DFT results

When electrons in TaFeP (space group Pnma) is calculated with HSE06+SOC, the highest power factor over relaxation time (300 K) is 0.17 ×10¹⁰ W/(m K² s), the highest power factor over relaxation time (600 K) is 0.57 ×10¹⁰ W/(m K² s) and the highest power factor over relaxation time (900 K) is 0.92 ×10¹⁰ W/(m K² s). When tetragonal Mn3Nb2Sc (space group P4/mmm) is calculated with r²SCAN, the plasma frequency is 3.79 eV, the rms Fermi velocity is 3.64 ×10⁵ m/s, the resistivity times mean free path is 14.1 ×10⁻¹⁶ Ω m², the lowest plasma frequency is 2.35 eV, the highest plasma frequency is 4.33 eV and the resistivity times mean free path along best axis is 11.1 ×10⁻¹⁶ Ω m². When monoclinic CuLaRbO3 (space group C2/m) is calculated with r²SCAN, the nearest neighbours (Cu–O) is 1.92 Å, the nearest neighbours (La–O) is 2.44 Å and the nearest neighbours (Rb–O) is 2.86 Å. When a (1 1 0)-oriented surface of orthorhombic CuScSrSSe2 (space group Cmcm) (7.5 Å film) is calculated with r²SCAN, the surface electron affinity is 3.26 eV.